Calculated properties

crystal	symmetry	system	functional	remark	result
Ag2SnSe2	R-3m	-	r2SCAN	-	electronic density of states at the Fermi level N(EF) 0.093 per eV per atom
ZrFeSi2	Pnma	-	r2SCAN	-	real part of the dielectric function at 633 nm 12; imaginary permittivity ε″ at 633 nm 30
Lu2CuO4	Cmce	lattice parameters set to La2CuO4 values	LDA+SOC	-	mean density of states in a window of roughly ±0.4 eV centred on EF 0.199 states/eV per atom
AlGaS2Se	Cmc2_1	+0.8% isotropic strain within the (010) plane	r2SCAN+D3(BJ)	-	mean atomic volume 21 Å³/atom
Rb2VO(P2O7)	Pnma	-	r2SCAN+U	-	avg. Bader charge (Rb) 0.91 e; avg. Bader charge (V) 2.15 e; avg. Bader charge (P) 3.86 e; avg. Bader charge (O) -1.46 e
BaPt2Sn2	P2_1/m	-	r2SCAN	-	number of electrons in occupied 5p states per Ba atom 6.0; occupied Ba 5p band center relative to the Fermi level -13.44 eV; number of electrons in occupied 5d states per Pt atom 9.2; occupied Pt 5d band center relative to the Fermi level -3.26 eV; number of electrons in occupied 5s states per Sn atom 1.5; occupied Sn 5s band center relative to the Fermi level -7.52 eV
InVTe2O8	P2_1/c	-	r2SCAN+rVV10	without LO-TO splitting	ω_max(Γ) 966 1/cm
LaYS2F2	P4mm	-	r2SCAN	-	average Bader volume of La 18.1 Å3; average Bader volume of Y 13.6 Å3; average Bader volume of S 25.3 Å3; average Bader volume of F 11.9 Å3
NaLiNpS3	P21/m	237Np Mössbauer spectrum	r2SCAN	-	isomer shift (IS) at the Np site relative to NpAl2 -4 mm/s
La6SbAs2P3	C2/m	-	r2SCAN+rVV10	-	interband contribution to ε2 at 3 eV 9.0; interband contribution to ε2 at 5 eV 7.5
Fr2NaAmBr6	Fm-3m	-	r2SCAN+rVV10	-	EFG tensor eigenvalue Vzz for Fr -0.60 ×10²¹ V/m²; quadrupole asymmetry parameter for francium 0.00; EFG tensor eigenvalue Vzz for Na -0.015 ×10²¹ V/m²; quadrupole asymmetry parameter for sodium 0.00; Na quadrupolar coupling magnitude 0.037 MHz; highest ν_NQR(Na) 0.019 MHz
Na2Zr(OH)6	R3	-	r2SCAN+rVV10	-	mean atomic volume 9 Å³/atom
Ba2Sr3GaAl5	P-6m2	-	r2SCAN	-	formation enthalpy -0.3 eV/atom
VFeCoAu	Pmmm	-	r2SCAN	doubtful	K0 129 GPa
half-Heusler HfCoSb	-	-	optB88-vdW	-	K0 143 GPa
SnGe3Se4	Pm	-	r2SCAN+rVV10	without LO-TO splitting	ω_max(Γ) 228 1/cm
C3H7N3O5	C2/c	-	r2SCAN+rVV10	-	C44 10.0 GPa; C55 13.6 GPa; C66 2.4 GPa; C15 -0.1 GPa; C25 0.1 GPa; C35 21.7 GPa
CaLa2F8	C2/m	at 300 K	r2SCAN	-	frequency below which phonons contribute 50% of κL in 100 nm grains 62 1/cm; frequency below which phonons contribute 90% of κL in 100 nm grains 206 1/cm
BiRhO3	R3c	at 600 K	r2SCAN	-	median mean free path Λ of thermal energy carriers 38 nm; median velocity of the phonons responsible for heat conduction 2.4 km s⁻¹; median heat-carrier lifetime 14 ps
Y2InGa2	P4/mbm	-	r2SCAN	-	EFG tensor eigenvalue Vzz for Y -6.09 ×10²¹ V/m²; quadrupole asymmetry parameter for yttrium 0.64; EFG tensor eigenvalue Vzz for In -4.58 ×10²¹ V/m²; quadrupole asymmetry parameter for indium 0.00; In quadrupolar coupling magnitude 85.6 MHz; highest ν_NQR(In) 14.3 MHz
Sc3Ga5O12	Ia-3d	Ga self-interstitial	HSE06	-	charge-state transition level (+/3+) referenced to the VBM 3.99 eV; charge-state transition level (+/3+) under the CBM 1.46 eV
argyrodite Ag7PS6	-	-	r2SCAN	-	formation enthalpy -0.2 eV/atom
ZnIn2Te2S2	P1	-	r2SCAN+rVV10	-	band gap pressure coefficient 44.4 meV/GPa; calculated band-gap deformation potential dE_g/d ln V -1.59 eV; calculated aV (lowest direct gap) -1.59 eV; bulk modulus −V(∂P/∂V) 35.9 GPa
Ni6PtSb	P-6m2	-	r2SCAN	-	Drude plasma energy ħΩ_p 3.66 eV; √⟨v_F²⟩ 2.14 ×10⁵ m/s; ρ0 × λ 10.3 ×10⁻¹⁶ Ω m²; ωp,min 3.42 eV; plasma frequency along the direction where it is highest 4.10 eV; ρ × λ (best axis) 8.50 ×10⁻¹⁶ Ω m²
La2RhPd	P2_1/m	-	r2SCAN	-	G-modulus 18.6 GPa; E 51.4 GPa; ν 0.38; theoretical density 8.20 g/cm3; bulk modulus −V(∂P/∂V) 72.3 GPa; A^U 0.85
PbSe	I4/mmm	-	HSE06+BSE	-	median energy of optical transitions 2.860 eV
In4Ga2As3Sb3	P3m1	-0.5% uniaxial deformation along [1-100]	r2SCAN	-	lowest zone-centre optic mode frequency (negative when imaginary) 25.62 1/cm
CaPS4	P-1	-	r2SCAN+rVV10	-	G-modulus 8.2 GPa; E 21.3 GPa; ν 0.29; theoretical density 2.21 g/cm3; bulk modulus −V(∂P/∂V) 14.5 GPa; A^U 5.6
Ba2Ni2Cu	Cmce	-	r2SCAN with the coupling to phonons	-	Sommerfeld constant from r2SCAN with any spin-orbit coupling correction included 9.36 mJ/(mol K²)
Fr2NaMo3F12	R-3m	-	r2SCAN+U	-	ΔE_hull 2 meV/atom; theoretical density 4.92 g/cm3; DFT+SOC formation energy -2.896 eV/atom
MnAlCrO4 spinel(110) surface	Imma	outermost layer a half layer of Mn, subsurface 2 O	r2SCAN+U	-	Mn surface-atom displacement along the outward normal, referenced to the slab center -0.61 angstrom
Al2GeO5(31-1) surface	Cc	-	r2SCAN	may be polar	E_surf 1.7 J m⁻²